DFT results

Compound & Space group & System & Method & Remark & Result \\
\hline
Al1 In1 O6 Zn3 & R3m, rhombohedral & conduction-band electrons & r²SCAN with spin–orbit coupling & - & S (900 K, doping 1e+18 cm⁻³) -474 μV/K; S (900 K, doping 1e+19 cm⁻³) -279 μV/K; S (900 K, doping 1e+20 cm⁻³) -110 μV/K \\
MgMnSnCl6 & P-31c & - & r²SCAN+U+rVV10 & - & Mn spin moment magnitude (with SOC) 4.48 μ_B \\
Al1 Ni5 & Cmmm, orthorhombic & uniaxial [001] strain of -4.5% & EAM (force field) & without LO-TO splitting & highest-frequency Γ mode without LO–TO splitting 377 cm⁻¹ \\
HgIn2Te2 & P21/m & (001) surface, ending in Te over In & r²SCAN+rVV10 & - & shift of the outer Te atoms toward the vacuum, relative to the slab midplane 0.07 angstrom \\